Computed values

- Zn₂CdMg₃O₆ (P3m1): SevenNet-l3i5 (machine-learned potential) conventional cell volume (Z = 1) 156.6 Å³
- HfSi₂N₄ (Cc): SevenNet-l3i5 (machine-learned potential) conventional cell volume (28 atoms) 305.4 Å³, volume per atom 10.91 Å³
- ZrGa12 (Fm-3m): DFT-PBEsol conventional cell volume (Z = 4) 1138 Å³
- TiWRe (Cmcm): DFT (r2SCAN) conventional cell volume 184.3 Å³, number of formula units Z 4, volume per atom 15.36 Å³
- rock-salt CdTe (Fm-3m): PET-OMAD-S (machine-learned potential) conventional cell volume (8 atoms) 215.3 Å³
- In₃Ni₂La₄ (P2/m): DFT (r2SCAN) conventional cell volume (Z = 1) 238.8 Å³, volume per atom 26.53 Å³
- AlNi₂Pt (I-4m2): DFT-PBEsol conventional cell volume 98.01 Å³, number of atoms in the cell 8, volume per atom 12.25 Å³
- Al₂NiRh₃ (P4/mmm): DFT (r2SCAN) conventional cell volume (6 atoms) 78.00 Å³
- Al₂InAsP₂ (P3m1): DFT (r2SCAN) conventional cell volume (6 atoms) 137.9 Å³
- zinc blende beryllium selenide (F-43m): DFT-PBEsol conventional cell volume (8 atoms) 135.4 Å³
- GaBaNaF₆ (P312): DFT-PBE conventional cell volume 151.4 Å³, number of atoms in the cell 9
- LaRbKSbSe₄ (P2/m): PET-OMat-S (machine-learned potential) conventional cell volume (Z = 1) 260.8 Å³
- PbZn₂O₄ (Fd-3m): HSEsol+SOC conventional cell volume (56 atoms) 659.0 Å³, volume per atom 11.77 Å³
- CuSrAs (P6₃/mmc): PET-OMat-S (machine-learned potential) conventional cell volume 136.6 Å³, number of atoms in the cell 6, volume per atom 22.77 Å³
- Nb₄SiGeC₂ (P-6m2): DFT-PBEsol conventional cell volume (8 atoms) 110.8 Å³
- cubic lead zirconate (Pm-3m): MS2 conventional cell volume (Z = 1) 71.21 Å³